Simulation summary

| compound | space group | functional | result |
|---|---|---|---|
| KIrS2 | P-3m1 | r2SCAN+D3(BJ) | cell volume V 79.91 Å³; number of formula units Z 1 |
| La3IrIn3Si2 | No. 189 | DFT-r2SCAN | cell volume V 217.8 Å³; number of atoms in the cell 9 |
| Si | P63/mmc | PET-OMAD-S (machine-learned potential) | cell volume V (4 atoms) 55.89 Å³ |
| Heusler Ni2HfGa | - | vdW-DF3-opt2 | cell volume V 220.2 Å³; number of atoms in the cell 16 |
| Hg2Mn2O7 | No. 227 | DFT-r2SCAN | cell volume V (Z = 8) 970.6 Å³ |
| YVO3 | No. 62 | r2SCAN+U | cell volume V (20 atoms) 225.8 Å³; volume per atom 11.29 Å³ |
| Ni2AgCu5 | No. 25 | SevenNet-0 (machine-learned potential) | cell volume V (8 atoms) 98.69 Å³; volume per atom 12.34 Å³ |
| TiMo3CN3 | No. 156 | SevenNet-0 (machine-learned potential) | cell volume V 164.5 Å³; number of formula units Z 2 |
| γ-TiCu | - | DFT-r2SCAN | cell volume V (Z = 2) 56.42 Å³; volume per atom 14.11 Å³ |
| ordered YAl0.5Ga0.5WO6 | No. 147 | DFT-r2SCAN | cell volume V 201.5 Å³; number of atoms in the cell 18 |
| rock-salt ScN | No. 225 | SevenNet-0 (machine-learned potential) | cell volume V 91.88 Å³; number of atoms in the cell 8; volume per atom 11.48 Å³ |
| SrPbHfTiO6 | I-4 | LDA+U | cell volume V (20 atoms) 250.9 Å³ |
| Zn2S3 | No. 141 | r2SCAN+rVV10 | cell volume V (Z = 32) 3350 Å³; volume per atom 20.94 Å³ |
| CuAuInAlTe4 | No. 82 | r2SCAN+SOC | cell volume V (16 atoms) 481.5 Å³ |
| CoZrF6 | R-3 | DFT-HSE06 | cell volume V (hexagonal axes, Z = 3) 397.0 Å³; volume per atom 16.54 Å³ |
| Ti4MoWCr6 | No. 139 | BEEF-vdW | cell volume V 332.9 Å³; number of formula units Z 2; volume per atom 13.87 Å³ |
| CaB2C2 | No. 140 | GAM | cell volume V 213.4 Å³; number of atoms in the cell 20; volume per atom 10.67 Å³ |
| Cd2TeSe | No. 99 | rVV10 | cell volume V 113.7 Å³; number of formula units Z 1 |
| Ag8SnGe3 | No. 1 | SevenNet-l3i5 (machine-learned potential) | cell volume V 227.1 Å³; number of formula units Z 1 |
| InMo3Se6 | No. 38 | DFT-r2SCAN | cell volume V 513.2 Å³; number of formula units Z 2 |
| AgGaSnS4 | No. 82 | DFT-r2SCAN | cell volume V 339.9 Å³; number of atoms in the cell 14 |
| Co4HfZrSiGe3 | No. 38 | DFT-PBE | cell volume V 290.3 Å³; number of formula units Z 2 |
| HfTiPt2Se8 | C2 | rVV10 | cell volume V 568.6 Å³; number of formula units Z 2 |
| CaZn3O4 | R-3m | MACE-MPA-0+D3(BJ) (machine-learned potential) | cell volume V (hexagonal axes) 259.9 Å³; number of formula units Z 3 |